Simulation summary

Within sX-LDA, a (100) slab of tetragonal ordered Sr0.5Ca0.5Te2 (space group P4/nbm) (film thickness 3.4 Å) is found to have a calculated direct band gap of 1.120 eV.
monoclinic Na2MgZrSeS3 (space group C2/m) (C2/m-type order, 50% pairs of dissimilar atoms) was studied in BEEF-vdW (remark: doubtful: it includes the strain energy of another functional's geometry), where its energy relative to the Pm ordering equals -3.770 meV per atom.
monoclinic ordered Mg0.5Hg0.5S (space group Cm) was studied in DFT (r2SCAN), where its E_above_hull equals 36 meV per atom, its atomization energy per atom equals 2.94 eV/atom, its mass density equals 4.94 g cm⁻³ and its formation energy E_f calculated with spin–orbit coupling (SOC) equals -0.930 eV/atom.
A (111) slab of monoclinic Ag2CdSiTeS3 (space group Cm) (outermost layer S, subsurface Si, from the bulk band edges) was studied in DFT (r2SCAN), where its surface electron affinity χ equals 4.46 eV.
Within DFT (r2SCAN), tetragonal Au2Zn2Bi (space group I4/mmm) is found to have a volume-specific absorption cross-section σ_abs/V of a small sphere in H₂O (400–700 nm) of 11 μm²/μm³ and a volume-specific absorption cross-section σ_abs/V of a small sphere in H₂O (700–1350 nm) of 3.0 μm²/μm³.
Within r2SCAN+rVV10 with HSE06 band edges, a Nb monovacancy (VNb) in trigonal Nb3SBr7 (space group P3m1) (remark: further charges may be stable) is found to have a transition level ε(-2/-1) measured from the VBM of 1.59 eV and a transition level ε(-2/-1) measured down from the CBM of 0.01 eV.
Within DFT (r2SCAN), orthorhombic LuPtAl (space group Pnma) is found to have a ρλ along the worst axis of 25.2 ×10⁻¹⁶ Ω m².
tetragonal Ca2H2Te (space group I4/mmm) was studied in hybrid DFT (HSE06), where its calculated Eg (direct) equals 2.57 eV, its calculated fundamental gap including spin–orbit effects equals 1.82 eV and its calculated smallest same-k valence-to-conduction gap with SOC equals 2.29 eV.
Ba2TiO4(10-1) on Cs2ZrCl6(110) was studied in r2SCAN+rVV10, where its interface separation energy equals 0.48 J/m^2, its shortest interatomic distance across the interface equals 3.07 Å and its interface dipole Δ equals -0.73 eV.
Within DFT (r2SCAN), N19Ti55Y12Zr14 glass (remark: a learned potential made the glass; some cells are partly ordered; this method failed its lab check) is found to have a thermal conductivity (electronic + lattice) at 300 K of 3.67 W m-1 K-1, a 300 K electronic heat conductivity λe of 3.13 W m-1 K-1 and a κph at 300 K of 0.54 W m-1 K-1.
Within CHGNet 0.3.0 (machine-learned potential), orthorhombic Ba5SrTi4O14 (space group Amm2) (uniaxial [001] strain of -0.5%) is found to have an average volume per atom of 14.5 Å3/atom.
orthorhombic Sc6CoCu5 (space group Immm) was studied in DFT (r2SCAN), where its rigidity modulus equals 45 GPa.